crystal, symmetry, functional, film's extinction coefficient k at 633 nm, film's refractive index n at 633 nm
Ti4SnO10, "P-1, triclinic", "r²SCAN with the gap of HSE06, with independent particles", 0.00, 2.40